{"compound": "tetragonal Cs₃NbO₄", "space_group": "I4̄2m, No. 121", "method": "r²SCAN", "high-frequency dielectric constant ε∞": 2.82, "lowest zone-center optical phonon frequency [cm^-1]": -39, "wavenumber of the highest vibrational mode at the Brillouin zone center with TO–LO splitting [cm^-1]": 806}
{"compound": "rhombohedral Ba₃CuSb₃Zn", "space_group": "R3, No. 146", "method": "an independent-particle absorption spectrum (r²SCAN, shifted to HSE06's gap)", "electronic contribution to the relative permittivity at the independent-particle level": 10.37, "polarization-dependent absorption edge shift [eV]": 0.16, "double refraction for 1550 nm light": 0.424, "refractive index at 1550 nm": 3.34, "calculated offset of the absorption edge above Eg [eV]": 0.49}